We ran r²SCAN+rVV10 on Cs2GeTe3 (C2/m, No. 12) and found that its Cs 5p orbital occupancy per atom is 6.0, its mean energy of the filled cesium 5p states measured from the valence band edge is -8.23 eV, its Ge 4s orbital occupancy per atom is 1.4, its mean energy of the filled germanium 4s states measured from the valence band edge is -9.01 eV, its Ge 4p orbital occupancy per atom is 2.5 and its Te 5s orbital occupancy per atom is 1.8. We ran r²SCAN+U on Mn2Yb2O7 (Fd-3m, No. 227) and found that its O 2p orbital occupancy per atom is 4.9 and its mean energy of the filled oxygen 2p states measured from the valence band edge is -2.90 eV. When TaAg2KSe4 (Ama2, No. 40) is calculated with r²SCAN+rVV10, the K 3p orbital occupancy per atom is 6.0, the mean energy of the filled potassium 3p states measured from the valence band edge is -14.18 eV, the Ag 4d orbital occupancy per atom is 9.7, the mean energy of the filled silver 4d states measured from the valence band edge is -3.87 eV, the Ta 5d orbital occupancy per atom is 3.9 and the Se 4p orbital occupancy per atom is 4.6. We ran DFT (r2SCAN) on Ga5Pd3Ca (Cmcm, No. 63) and found that its Pd 4d orbital occupancy per atom is 9.3, its EF-referenced center of mass of the occupied Pd 4d partial DOS is -3.66 eV, its Ga 4s orbital occupancy per atom is 1.1, its EF-referenced center of mass of the occupied Ga 4s partial DOS is -6.68 eV, its Ga 4p orbital occupancy per atom is 2.2 and its EF-referenced center of mass of the occupied Ga 4p partial DOS is -3.65 eV. When InSc3Cu3Ba3O12 (I222, No. 23) is calculated with r²SCAN+U, the In 5s orbital occupancy per atom is 0.5, the mean energy of the filled indium 5s states measured from the valence band edge is -5.14 eV, the In 5p orbital occupancy per atom is 0.8, the mean energy of the filled indium 5p states measured from the valence band edge is -3.49 eV, the O 2p orbital occupancy per atom is 5.1 and the mean energy of the filled oxygen 2p states measured from the valence band edge is -2.33 eV. When Al8Ir4Fe3 (Pm-3m, No. 221) is calculated with DFT (r2SCAN), the Fe 3d orbital occupancy per atom is 7.1, the EF-referenced center of mass of the occupied Fe 3d partial DOS is -1.29 eV, the Ir 5d orbital occupancy per atom is 8.3, the EF-referenced center of mass of the occupied Ir 5d partial DOS is -3.35 eV, the Al 3p orbital occupancy per atom is 2.1 and the EF-referenced center of mass of the occupied Al 3p partial DOS is -4.27 eV. We ran r²SCAN+U on Ni2CrTi3(PO4)6 (R3) and found that its P 3p orbital occupancy per atom is 1.0, its mean energy of the filled phosphorus 3p states measured from the valence band edge is -7.87 eV, its O 2p orbital occupancy per atom is 5.0 and its mean energy of the filled oxygen 2p states measured from the valence band edge is -5.63 eV. When Ac4Ce3LaN8 (R-3m, No. 166) is calculated with DFT (r2SCAN), the Ce 4f orbital occupancy per atom is 1.0, the EF-referenced center of mass of the occupied Ce 4f partial DOS is -0.90 eV, the Ac 6d orbital occupancy per atom is 1.4, the EF-referenced center of mass of the occupied Ac 6d partial DOS is -2.39 eV, the Ac 5f orbital occupancy per atom is 0.3 and the EF-referenced center of mass of the occupied Ac 5f partial DOS is -2.39 eV. When Ru5FeTa6 (Immm, No. 71) is calculated with DFT (r2SCAN), the Ta 5d orbital occupancy per atom is 3.8, the EF-referenced center of mass of the occupied Ta 5d partial DOS is -3.49 eV, the Fe 3d orbital occupancy per atom is 6.8, the EF-referenced center of mass of the occupied Fe 3d partial DOS is -2.61 eV, the Ru 4d orbital occupancy per atom is 7.3 and the EF-referenced center of mass of the occupied Ru 4d partial DOS is -3.68 eV. When SnGaPt2Ba (P4/nmm, No. 129) is calculated with DFT (r2SCAN), the Ba 5p orbital occupancy per atom is 6.0, the EF-referenced center of mass of the occupied Ba 5p partial DOS is -13.40 eV, the Pt 5d orbital occupancy per atom is 9.1, the EF-referenced center of mass of the occupied Pt 5d partial DOS is -3.25 eV, the Ga 4s orbital occupancy per atom is 1.4 and the EF-referenced center of mass of the occupied Ga 4s partial DOS is -6.29 eV. We ran r²SCAN+rVV10 on BiSrBa2Na3Sb2 (Amm2, No. 38) and found that its Ba 5p orbital occupancy per atom is 6.0, its mean energy of the filled barium 5p states measured from the valence band edge is -13.51 eV, its Bi 6s orbital occupancy per atom is 1.8, its mean energy of the filled bismuth 6s states measured from the valence band edge is -9.68 eV, its Bi 6p orbital occupancy per atom is 4.8 and its mean energy of the filled bismuth 6p states measured from the valence band edge is -1.09 eV. We ran r²SCAN+rVV10 on vacancy-ordered double perovskite Rb2TiCl6 (Fm-3m) and found that its Rb 4p orbital occupancy per atom is 6.0, its mean energy of the filled rubidium 4p states measured from the valence band edge is -8.52 eV, its Ti 3d orbital occupancy per atom is 2.4, its Cl 3p orbital occupancy per atom is 5.5 and its mean energy of the filled chlorine 3p states measured from the valence band edge is -1.50 eV.